HSE06 run on orthorhombic LiScTe2 (No. 51) (remark: doubtful: it includes the strain energy of another functional's geometry) finished: configurational energy (P-3m1 ordering taken as zero) = 74.38 meV/atom